Calculated properties

r2SCAN gives LiGaGe2Se6 (#9) a cell volume V of 1085 Å³ and a number of formula units Z of 4.
r2SCAN predicts that PbSbF7 (#2) has a volume of the conventional unit cell of 253.1 Å³, a number of atoms in the cell of 18 and a volume per atom of 14.06 Å³.
HSE06 predicts that SrMgPdSi2 (I-4m2) has a unit cell volume of 197.4 Å³ and a number of atoms in the cell of 10.
PBEsol gives LiAuC2 (#187) a unit-cell volume of 63.24 Å³ and a number of atoms in the cell of 4.
Stillinger-Weber (force field) predicts that Cd6ZnS7 (#119) has a unit cell volume (Z = 2) of 672.7 Å³.
r2SCAN predicts that Nb3AlC2 (P63/mmc) has a unit-cell volume of 161.3 Å³, a number of formula units Z of 2 and a volume per atom of 13.44 Å³.
MACE-MPA-0 (machine-learned potential) gives B4Al2N5P (#156) a unit cell volume of 107.3 Å³ and a number of atoms in the cell of 12.
r2SCAN+U+rVV10 predicts that Cr2GeO5 (#2) has a volume of the conventional unit cell of 334.4 Å³ and a number of formula units Z of 4.
PBE predicts that Si(CN2)2 (#118) has a unit cell volume of 283.2 Å³ and a number of formula units Z of 2.
r2SCAN+SOC predicts that WPt4Al3 (#123) has a cell volume V (8 atoms) of 116.2 Å³.
PBEsol predicts that ScCuAs2 (P4/nmm) has a volume of the conventional unit cell of 131.2 Å³ and a number of atoms in the cell of 8.
HSE06+D3 gives HfSe2 (#166) a unit cell volume (hexagonal axes) of 235.5 Å³, a number of atoms in the cell of 9 and a volume per atom of 26.16 Å³.
SevenNet-l3i5 (machine-learned potential) gives ErTlSe2 (#166) a unit cell volume (hexagonal axes, 12 atoms) of 350.0 Å³.
r2SCAN gives AcSi3 (#194) a unit cell volume of 170.8 Å³ and a number of atoms in the cell of 8.
r2SCAN+U gives MnFe4W3O16 (#5) a conventional cell volume (Z = 2) of 524.2 Å³.
PBEsol predicts that HfNb3N4 (#187) has a volume of the unit cell of 85.02 Å³ and a number of atoms in the cell of 8.